Calculated properties

SevenNet-0 (machine-learned potential) predicts that CaCuCl6 (R-3) has a lowest optical-branch frequency at the BZ center (negative for an imaginary mode) of 56.17 cm^-1.
r2SCAN+rVV10 predicts that the (10-10) surface of Y6GaBi2 (P-62m) (Y-terminated, with Bi beneath) has an E_surf of 1.1 J/m^2.
DFT-r2SCAN gives ordered Cs0.5K0.5NO3 (C2/c) an average QTAIM atomic volume of Cs of 35.6 Å^3, an average QTAIM atomic volume of K of 20.2 Å^3, an average QTAIM atomic volume of N of 6.1 Å^3 and an average QTAIM atomic volume of O of 17.2 Å^3.
r2SCAN+U predicts that CuO (copper monoxide) (I4/m) has a Bader partial charge averaged over Cu sites of 1.15 e and a Bader partial charge averaged over O sites of -1.15 e.